DFT (r2SCAN) predicts that Sc7ZrB24O48 (P1) (remark: the magnetic order is undecided) has a magnetic moment of 1.00 μB per formula unit.
DFT (PBEsol) gives MnRhPtZn (P4mm) a magnetic moment of 0.00 μB per formula unit.
DFT (r2SCAN) predicts that FePdB (Ima2) (remark: another spin order may be lower) has a magnetic moment of 2.72 μB per formula unit.
hybrid DFT (HSE06) gives Ba3RuFe2O9 (P-3m1) a magnetic moment of 12.0 μB per formula unit.
DFT (r2SCAN) gives ScMg$_2$Zn (F$\bar{4}$3m) a magnetic moment of 0.00 μB per formula unit.
r2SCAN+U+rVV10 predicts that CoC4H2O4·3H2O (P-1) (remark: the magnetic order is undecided) has a magnetic moment of 3.0 μB per formula unit.
r2SCAN+U predicts that Li$_7$Mn$_9$Rh$_7$O$_{32}$ (Cm) (remark: the magnetic order is undecided) has a magnetic moment of 27.00 μB per formula unit.
DFT (PBEsol) predicts that Ba2Fe3IrAs4 (C222) has a magnetic moment of 0.00 μB per formula unit.
r2SCAN+rVV10 gives CoTe (P4/nmm) a magnetic moment of 0.00 μB per formula unit.
DFT (r2SCAN) gives MnTe (P4$_2$/mnm) (remark: not the ground state) a magnetic moment of 5.0 μB per formula unit.
DFT (r2SCAN) predicts that Mn$_5$Fe$_2$S$_8$ (P$\bar{4}$2m) has a magnetic moment of 15.0 μB per formula unit.
DFT (PBEsol) predicts that W$_2$MoCrN$_4$ (P$\bar{6}$2m) has a magnetic moment of 0.09 μB per formula unit.